Calculated properties

r²SCAN gives MoPdAg2 in P2/m a conventional cell volume of 1299 Å³ and a number of atoms in the cell of 80.
r²SCAN predicts that cubic YOs2 in Fd-3m has a conventional cell volume of 429.8 Å³, a number of atoms in the cell of 24 and a volume per atom of 17.91 Å³.
PBEsol, at 300 K with vibrations, on the crystal relaxed again in that gives α-silver gallium oxide in R-3m a volume of the unit cell (hexagonal axes, Z = 3) of 144.7 Å³ and a volume per atom of 12.06 Å³.
r²SCAN gives orthorhombic lithium zinc fluorosulfate in Pnma a volume of the conventional unit cell of 346.2 Å³ and a number of atoms in the cell of 32.
r²SCAN gives Cs3K2Ti8O18 in Pm a cell volume of 476.8 Å³, a number of atoms in the cell of 31 and a volume per atom of 15.38 Å³.
r²SCAN predicts that monoclinic Ga2Al2NP3 in C2 has a unit-cell volume (16 atoms) of 280.3 Å³ and a volume per atom of 17.52 Å³.
r2SCAN+rVV10 gives monoclinic silicon monoselenide in C2 a unit cell volume (Z = 4) of 209.7 Å³ and a volume per atom of 26.21 Å³.
r2SCAN+U gives orthorhombic Bi2VO5 in Ama2 a cell volume (96 atoms) of 1346 Å³ and a volume per atom of 14.02 Å³.
r2SCAN+rVV10 predicts that Li3B2N2 in Immm has a cell volume (14 atoms) of 108.9 Å³.
r²SCAN gives Sc2MgPt in P4/mmm a cell volume V (4 atoms) of 80.80 Å³.
r²SCAN predicts that tetragonal TlInP2 in I-42d has a volume of the conventional unit cell of 426.2 Å³ and a number of atoms in the cell of 16.
SG4 predicts that ScAgHfSe4 in Imma has a cell volume V of 677.0 Å³ and a number of atoms in the cell of 28.
r2SCAN+D3(BJ) predicts that rhombohedral Pt3Te5Se in R3 has a unit cell volume (hexagonal axes, 27 atoms) of 652.1 Å³ and a volume per atom of 24.15 Å³.
MACE-MPA-0 (machine-learned potential) gives trigonal Rb4PtPdC4 in P-3m1 a volume of the conventional unit cell (Z = 1) of 258.5 Å³.
PET-OMAD-S (machine-learned potential) predicts that trigonal CsCu3S2 in P-3m1 has a unit cell volume (Z = 1) of 156.9 Å³.
GGA-PBEsol gives TaW6Cu in P4/mmm a conventional cell volume (Z = 1) of 124.2 Å³.
GGA-PBE gives monoclinic Ni4Pt2GeSi5 in Pm a unit cell volume of 157.0 Å³ and a number of formula units Z of 1.
MACE-MPA-0 (machine-learned potential) predicts that monoclinic Ba2Zn4SiGe3O14 in Pm has a cell volume of 371.4 Å³, a number of formula units Z of 1 and a volume per atom of 15.47 Å³.
GGA-PBEsol gives orthorhombic HfGa in Cmcm a unit-cell volume of 145.0 Å³, a number of atoms in the cell of 8 and a volume per atom of 18.12 Å³.
GGA-PBEsol gives orthorhombic SrCaTi2O6 in Imm2 a unit cell volume of 228.7 Å³, a number of formula units Z of 2 and a volume per atom of 11.43 Å³.
GGA-PBEsol gives KRb3Sr4Bi4 in I4mm a cell volume V of 1102 Å³ and a number of formula units Z of 2.
GGA-PBEsol predicts that monoclinic Ca2Pd2In3 in C2/m has a cell volume V (Z = 2) of 312.5 Å³.
r²SCAN predicts that tetragonal ordered In0.8Al0.2Sb in I-4m2 has a cell volume V of 680.2 Å³ and a number of atoms in the cell of 20.
N12 predicts that trigonal In3Al3N2As4 in P3m1 has a volume of the conventional unit cell of 246.9 Å³ and a number of formula units Z of 1.
HSE predicts that orthorhombic cadmium gallate in Imma has a cell volume V of 318.0 Å³ and a number of atoms in the cell of 28.
LDA+SOC predicts that cubic barium polonide in Fm-3m has a volume of the unit cell of 345.8 Å³ and a number of atoms in the cell of 8.
GGA-PBEsol gives orthorhombic Tl2Cu2SnS4 in Ibam a cell volume (Z = 4) of 788.8 Å³ and a volume per atom of 21.91 Å³.
WC predicts that wurtzite HgTe in P63mc has a cell volume of 139.8 Å³ and a number of formula units Z of 2.
GGA-PBE predicts that tetragonal Zr2Tl3Al3 in P-4m2 has a volume of the conventional unit cell (8 atoms) of 168.1 Å³.
GGA-PBEsol gives tetragonal Sc4SiSe3 in I4/mmm a unit cell volume of 314.8 Å³ and a number of atoms in the cell of 16.
GGA-PBEsol predicts that rhombohedral ordered Hg0.6Cd0.4Te in R-3m has a unit cell volume (hexagonal axes) of 815.1 Å³, a number of atoms in the cell of 30 and a volume per atom of 27.17 Å³.
DFT-LDA gives orthorhombic CsYHgSe3 in Cmcm a cell volume V (Z = 4) of 700.3 Å³.